Calculated properties

1. cubic CuI [F-43m], on the lattice of CuAt: PBEsol calculated band gap 0.92 eV [experiment: unstrained CuI (F-43m): band gap = 2.95 eV (298 K)]
2. face-centered cubic Au (111) deposited on trigonal MgCl2 (0001): r²SCAN+rVV10 (remark: this method failed a lab check: work of separation) work of separation 0.320 J/m²
3. hexagonal AcPt3Zn2 [P6/mmm]: r2SCAN mean Bader charge (Ac) 1.83 e, mean Bader charge (Pt) -0.87 e, mean Bader charge (Zn) 0.39 e
4. orthorhombic Na4Ba2SrAs4 [Immm]: HSE06 calculated least direct gap 0.88 eV, calculated band gap with spin-orbit coupling 0.71 eV